Calculated properties

Compound  Space group  Theory  Abbe number  Long-wave birefringence by independent particles  Spread of the onset of absorption between polarisations [eV]  Long-wave refractive index by independent particles  Electronic permittivity by independent particles  Calculated height of the onset of absorption above the band gap [eV]
orthorhombic ZnBe₂Se₃  Cmc2₁  an independent-particle absorption spectrum (r2SCAN+rVV10, shifted to G0W0's gap)  25.2  0.014  0.15  2.33  5.45  0.16
trigonal Mg₃SeS₂  P-3m1  an independent-particle absorption spectrum (r2SCAN+rVV10, shifted to G0W0's gap)  28.4  0.001  0.46  2.21  4.90  0.89